| crystal | space group | case | functional | formation energy [eV] |
|---|---|---|---|---|
| orthorhombic BaIrIn$_2$ | Cmcm, no. 63 | neutral $\mathrm{Vac_{In}}$ defect, In-rich limit | DFT (r2SCAN) | 1.88 |